Computed values

Task: estimate the r2SCAN meta-GGA result for Nb6TaZr (space group Amm2).
Answer: second-order elastic constant C11 202 GPa, second-order elastic constant C12 141 GPa, second-order elastic constant C13 156 GPa, second-order elastic constant C22 218 GPa, second-order elastic constant C23 119 GPa and second-order elastic constant C33 206 GPa

Q: What does r²SCAN+DMFT at 600 K with a fixed double counting, paramagnetic give for ZnFeTi (space group P3m1) (double counting: fixed, bands: r2scan, kelvin: 600)?
A: The Eg (DMFT, paramagnetic) is 0.0 eV, the largest long-lived local moment along one axis in paramagnetic DMFT is 0.73 μB and the highest DMFT-calculated instantaneous local moment along the quantization axis is 1.93 μB.

Q: What does r2SCAN meta-GGA give for Sn5Sc2 (space group Pmmn)?
A: The incompressibility is 67 GPa.

Task: estimate the HISS result for the (11-20) facet of AlGa4N2As3 (space group R3m) (thickness t = 3.7 Å).
Answer: CBM depth below vacuum 3.2 eV

Task: estimate the r²SCAN with spin–orbit coupling result for Ga2Te2S (space group Cc).
Answer: valence-band spin splitting 38 meV, k-linear spin-splitting coefficient of the valence band 0.86 eV Å and conduction-band spin splitting 140 meV

Q: What does r2SCAN meta-GGA give for CuNa4Cl5 (space group C2/m)?
A: The STH binding energy is 1.64 eV and the separation between the STH level and the top of the valence band is 2.67 eV.

Q: What does r²SCAN with spin–orbit coupling give for p-type conduction in Ta4Ca5O15 (space group P-3m1)?
A: The 300 K Seebeck coefficient when doped to 1e+18 carriers per cubic centimeter is 572 μV/K, the 300 K Seebeck coefficient when doped to 1e+19 carriers per cubic centimeter is 376 μV/K, the 300 K Seebeck coefficient when doped to 1e+20 carriers per cubic centimeter is 192 μV/K and the 300 K Seebeck coefficient when doped to 1e+21 carriers per cubic centimeter is 84 μV/K.

Task: estimate the r2SCAN meta-GGA result for KAsO3 (space group P-1).
Answer: clamped-ion dielectric permittivity ε(∞) 2.41, lattice contribution to the static dielectric constant 3.53, optical index n 1.55, n_max − n_min 0.045, electronic zero-frequency reflectivity R(0) 0.047 and αel 6.71 Å³ per formula unit